Calculated properties

[BEEF-vdW, with its ensemble's spread] tetragonal CeC2: E_form = -0.22 eV atom⁻¹ [experiment: formation enthalpy = -97.1 kJ/mol (tetragonal, 298 K)]
[r2SCAN+rVV10] PdO2 [Pbcn]: E_form = -0.48 eV atom⁻¹
[r²SCAN] Ir3MgSi7 [R-3c]: E_form = -0.53 eV atom⁻¹
[r²SCAN] In3Hg2Li3Se8 [P-4]: E_form = -0.85 eV atom⁻¹
[r2SCAN+U] Mn2SiP4O14 [C2/c]: E_form = -2.53 eV atom⁻¹
[r²SCAN] AuPtMgLa [R3m]: E_form = -0.94 eV atom⁻¹
[r²SCAN] ZnTi2Ge3 [Amm2]: E_form = -0.40 eV atom⁻¹
[r²SCAN] Ti2UNa2S6 [C2/m]: E_form = -1.64 eV atom⁻¹